Calculations on HgCs$_2$F$_4$ (I4/mmm, tetragonal) with PBE+D3(BJ) yield a unit cell volume (Z = 2) of 314.7 Å³.
Calculations on NiCo$_3$Sb$_{12}$ (R$\bar{3}$, rhombohedral) with r²SCAN yield a unit cell volume (hexagonal axes, 48 atoms) of 1127 Å³.
With LDA, we obtain for Ga$_2$Al$_2$P$_3$As (Pm, monoclinic) a unit cell volume of 165.0 Å³ and a number of formula units Z of 1.
With HSE06+D3, we obtain for CuCOBr (Pmn2$_1$, orthorhombic) a unit cell volume (Z = 2) of 169.2 Å³.
With PBEsol, we obtain for PbIrNb (F$\bar{4}$3m, cubic) a unit cell volume of 244.5 Å³, a number of formula units Z of 4 and a volume per atom of 20.37 Å³.
Calculations on RhYLa$_2$O$_6$ (C2/c, monoclinic) with r²SCAN+rVV10 yield a unit cell volume of 600.4 Å³ and a number of atoms in the cell of 40.
Calculations on Sc$_2$CuTe$_2$F$_4$ (C2/m, monoclinic) with r²SCAN+rVV10 yield a unit cell volume (Z = 16) of 2899 Å³.
With PBE, we obtain for InAl3N4 (P3m1) a unit cell volume of 95.22 Å³, a number of formula units Z of 1 and a volume per atom of 11.90 Å³.
Calculations on GaCuAsCl (I2$_1$2$_1$2$_1$, orthorhombic) with PET-OMat-S (machine-learned potential) yield a unit cell volume (Z = 4) of 367.5 Å³.
With GFN1-xTB (tight binding), we obtain for zinc-blende indium phosphide (F$\bar{4}$3m, cubic) a unit cell volume (Z = 4) of 213.3 Å³.
Calculations on AlInGaN$_3$ (Imm2, orthorhombic) with MACE-MPA-0 (machine-learned potential) yield a unit cell volume (Z = 2) of 125.5 Å³.
With r²SCAN, we obtain for Cu$_2$Ni$_3$Ce (P6/mmm, hexagonal) a unit cell volume (Z = 1) of 84.36 Å³.
With r²SCAN, we obtain for Lu$_2$YAs$_3$ (I4/mmm, tetragonal) a unit cell volume (Z = 2) of 282.8 Å³.
With r²SCAN+rVV10, we obtain for Sr$_4$GeTe$_2$ (I$\bar{4}$2d, tetragonal) a unit cell volume (28 atoms) of 949.2 Å³.
With MACE-MPA-0+D3(BJ) (machine-learned potential), we obtain for SnSiO4 (Ima2) a unit cell volume of 567.8 Å³, a number of atoms in the cell of 24 and a volume per atom of 23.66 Å³.
With GFN1-xTB (tight binding), we obtain for SnSi$_3$ (P3m1, trigonal) a unit cell volume of 96.48 Å³, a number of formula units Z of 1 and a volume per atom of 24.12 Å³.
Calculations on CrTa$_3$ (P4/mmm, tetragonal) with r²SCAN yield a unit cell volume of 65.84 Å³ and a number of formula units Z of 1.
Calculations on AlGa$_3$SeTe$_2$S$_3$ (Cm, monoclinic) with r²SCAN yield a unit cell volume of 522.2 Å³ and a number of atoms in the cell of 20.
With PBE, we obtain for KOsCa2O6 (Fm-3m) a unit cell volume of 612.6 Å³ and a number of formula units Z of 4.
Calculations on PbGeTe6 (P4/mmm) with PBEsol yield a unit cell volume of 245.2 Å³ and a number of atoms in the cell of 8.
With r²SCAN, we obtain for MnVMoO6 (P1) a unit cell volume (Z = 1) of 104.4 Å³.
With r²SCAN+rVV10, we obtain for HgYRbI$_6$ (P312, trigonal) a unit cell volume (9 atoms) of 404.9 Å³.
With r²SCAN, we obtain for Be$_2$SrAs$_2$ (Pnma, orthorhombic) a unit cell volume (Z = 4) of 365.8 Å³.
With HSE06, we obtain for MgBaSe$_2$ (Cmcm, orthorhombic) a unit cell volume of 474.9 Å³, a number of formula units Z of 4 and a volume per atom of 29.68 Å³.
Calculations on CdI2-type calcium iodide with MACE-MPA-0+D3(BJ) (machine-learned potential) yield a unit cell volume (Z = 1) of 120.6 Å³ and a volume per atom of 40.21 Å³.
Calculations on Al$_7$GaBa$_2$ (P$\bar{4}$m2, tetragonal) with HSE03 yield a unit cell volume of 234.0 Å³ and a number of formula units Z of 1.
With PET-OMAD-S (machine-learned potential), we obtain for hcp zinc a unit cell volume of 28.32 Å³ and a number of atoms in the cell of 2.
Calculations on Mo4CoRh (F-43m) with HSE06 yield a unit cell volume of 371.6 Å³, a number of atoms in the cell of 24 and a volume per atom of 15.48 Å³.
With PET-OMat-S (machine-learned potential), we obtain for FeSr$_2$O$_3$Cl (P4/nmm, tetragonal) a unit cell volume (Z = 2) of 230.3 Å³ and a volume per atom of 16.45 Å³.
Calculations on HfHgO$_3$ (P2$_1$/m, monoclinic) with HSE06 yield a unit cell volume of 156.1 Å³ and a number of formula units Z of 2.
Calculations on hexagonal cadmium selenide with bond-order (force field) yield a unit cell volume of 110.5 Å³, a number of formula units Z of 2 and a volume per atom of 27.62 Å³.
Calculations on CrW$_2$O$_9$ (Cmmm, orthorhombic) with PBE yield a unit cell volume of 350.5 Å³, a number of formula units Z of 2 and a volume per atom of 14.60 Å³.